Calculated properties

## tetragonal Pt4Rh5 in I4/mmm
PBEsol results
calculated electronic band gap: 0.0 eV

## orthorhombic AlGa2Hf3Ir2Ni in Amm2
r2SCAN results
calculated electronic band gap: 0.0 eV

## trigonal HfO8PbV2 in P-3m1
r2SCAN results
calculated electronic band gap: 3.5 eV

## Zr2N2Te in P63/mmc
HSE06 results
calculated electronic band gap: 0.0 eV

## orthorhombic AlCo4Fe2Ga in Pmmn, 2/2 superlattice
HISS results
calculated electronic band gap: 0.0 eV

## orthorhombic CdF5K2Rb in Immm
HSE06 results
calculated electronic band gap: 6.2 eV

## CsMnBr3 in P63/mmc
revTPSS results
calculated electronic band gap: 2.5 eV

## C15H10N2OS in P-1
HSE06 results
calculated electronic band gap: 2.9 eV